Simulation summary

* MnP-type palladium monogermanide: GGA-PBEsol heat of formation -0.51 eV atom⁻¹
* Ta$_4$Cr$_3$RuN$_4$ (No. 107): r²SCAN heat of formation -0.78 eV atom⁻¹
* C15 HfZn2 (Fd-3m): HSE06, corrected for spin-orbit coupling heat of formation -0.23 eV atom⁻¹
* LaMn$_2$Al$_5$ (No. 139): PET-OMat-S (machine-learned potential) heat of formation -0.23 eV atom⁻¹